Cd7Al [P4/mmm] was studied in PET-OMat-S (machine-learned potential), where its unit cell volume equals 177.1 Å³ and its number of formula units Z equals 1.
CsScTe2 [P63/mmc] was studied in r2SCAN meta-GGA, where its unit cell volume equals 290.4 Å³ and its number of formula units Z equals 2.
Within optB88-vdW, Pt2Hg3Sn [R3m] is found to have a unit cell volume (hexagonal axes) of 422.2 Å³ and a number of atoms in the cell of 18.
Na3Sr2CaAsSb2 [Amm2] was studied in DFT (PBEsol), where its unit cell volume (Z = 2) equals 515.1 Å³.
ZnCr5S8 [I-4m2] was studied in r2SCAN meta-GGA, where its unit cell volume (28 atoms) equals 504.3 Å³.
Within optB88-vdW, Be$_{2}$CdZn$_{2}$Se$_{5}$ [R3m] is found to have a unit cell volume (hexagonal axes) of 661.4 Å³ and a number of atoms in the cell of 30.
CaSO$_{4}$·2H$_{2}$O [C2/c] was studied in r²SCAN+rVV10, where its unit cell volume equals 478.1 Å³ and its number of atoms in the cell equals 48.
CuAlTe$_{2}$ [Fdd2] was studied in HSE06 hybrid DFT, where its unit cell volume (Z = 8) equals 884.7 Å³.
Within PBE0, double perovskite Ba₂CoWO₆ is found to have a unit cell volume (Z = 4) of 532.4 Å³.
ZrRuCoSi$_{2}$ [I-4m2] was studied in LAK, where its unit cell volume (Z = 2) equals 147.7 Å³.
ordered PbS$_{0.5}$Se$_{0.5}$ [R-3m] was studied in SCAN+rVV10, where its unit cell volume (hexagonal axes) equals 329.4 Å³, its number of atoms in the cell equals 12 and its volume per atom equals 27.45 Å³.
PrB$_{6}$ [Pm-3m] was studied in r²SCAN+rVV10, where its unit cell volume equals 69.85 Å³, its number of formula units Z equals 1 and its volume per atom equals 9.979 Å³.
NiAuAg$_{4}$ [P4/mmm] was studied in DFT (PBEsol), where its unit cell volume (6 atoms) equals 110.5 Å³.
Within r²SCAN+rVV10, Au$_{2}$Sb [P2$_{1}$/m] is found to have a unit cell volume (Z = 4) of 260.5 Å³.
Within r2SCAN meta-GGA, CaCuGeH [P4/nmm] is found to have a unit cell volume of 125.4 Å³ and a number of formula units Z of 2.
Within HSE06 hybrid DFT, Cs$_{2}$Ba$_{2}$BiSb [P-4m2] is found to have a unit cell volume (12 atoms) of 646.1 Å³.
Mn$_{5}$Co$_{2}$ [C2/c] was studied in MEAM (force field), where its unit cell volume (28 atoms) equals 331.3 Å³ and its volume per atom equals 11.83 Å³.
Within r2SCAN meta-GGA, GdC$_{6}$ [R-3m] is found to have a unit cell volume (hexagonal axes, 21 atoms) of 220.1 Å³.
Within DFT (PBE), GaAl2P3 [P3m1] is found to have a unit cell volume (Z = 1) of 125.2 Å³ and a volume per atom of 20.87 Å³.
Ba2VInAl2S8 [P-42m] was studied in DFT-LDA, where its unit cell volume (14 atoms) equals 347.9 Å³ and its volume per atom equals 24.85 Å³.
HfAl$_{4}$C$_{4}$ [R-3m] was studied in r2SCAN meta-GGA, where its unit cell volume (hexagonal axes) equals 315.9 Å³, its number of atoms in the cell equals 27 and its volume per atom equals 11.70 Å³.
Mg$_{3}$Sn [P6$_{3}$/mmc] was studied in DFT (PBE), where its unit cell volume (Z = 2) equals 183.7 Å³.
UAlSi [P6/mmm] was studied in DFT (PBE), where its unit cell volume (Z = 2) equals 118.1 Å³.
Within AM05, BaGa$_{2}$Sb [P4mm] is found to have a unit cell volume (4 atoms) of 115.2 Å³ and a volume per atom of 28.81 Å³.